With band alignment in G0W0 (on r2SCAN's bands), we obtain for the (001) surface of GaSiO3 in P43212 a surface ionisation potential of the most stable crystal face from one-shot GW of 7.56 eV and a surface one-shot GW electron affinity at the most stable facet of 1.61 eV.
Calculations on a (001) slab of ordered MgSe0.8S0.2 in No. 71 (terminated by a half layer of MgSe over MgSe, from the bulk band edges) with r²SCAN yield a VBM depth below vacuum of 5.37 eV.
Calculations on MgIrAl5 in No. 123 with r²SCAN yield a colour parameter L* of 87, a CIELAB a* of -2, a colour coordinate b* of 1 and a CIELAB chroma C* of 3.
Calculations on a neutral Sb-on-Br antisite (site 2 of 3) in Sr4SbBr5 in C2/m (30-atom cell, from the pure elements) with PBEsol+D3(BJ) (remark: doubtful: it includes the strain energy of another functional's geometry) yield an E_form of 4.49 eV.